GFN1-xTB (tight binding) run on Ga3Al4PAs6 [#8] finished: unit cell volume = 628.7 Å³, number of atoms in the cell = 28
PET-OMAD-S (machine-learned potential) run on Ag2ClI [#156] finished: unit cell volume = 118.1 Å³, number of formula units Z = 1, volume per atom = 29.51 Å³
DFT-LDA run on HfWS2Te2 [#187] finished: unit cell volume = 131.8 Å³, number of atoms in the cell = 6
r²SCAN run on orthorhombic InVO4 finished: unit cell volume (24 atoms) = 326.6 Å³
r2SCAN+rVV10 run on KNa2NpCl6 [#146] finished: unit cell volume (hexagonal axes) = 846.3 Å³, number of atoms in the cell = 30
GGA-PBEsol run on ZrNiSi2 [#123] finished: unit cell volume = 56.58 Å³, number of atoms in the cell = 4
r2SCAN+D3(BJ) run on Y2InSc3O6 [#12] finished: unit cell volume = 385.9 Å³, number of formula units Z = 2
PW91 run on SnFCl [#129] finished: unit cell volume (6 atoms) = 120.2 Å³